First-principles data

Within DFT-r2SCAN, orthorhombic CaNi2Si3 (#63) is found to have an energy above the convex hull of 71 meV/atom, a cohesive energy Ec of 4.74 eV per atom, a DOS at the Fermi level of 0.22 per eV per atom, a bare Sommerfeld coefficient of 3.12 mJ/(mol K²) and a density of 4.56 g/cc.
orthorhombic Cu3Al (#47) was studied in DFT-r2SCAN, where its energy above the convex hull equals 52 meV/atom, its cohesive energy Ec equals 3.97 eV per atom, its DOS at the Fermi level equals 0.27 per eV per atom, its bare Sommerfeld coefficient equals 2.56 mJ/(mol K²) and its density equals 7.44 g/cc.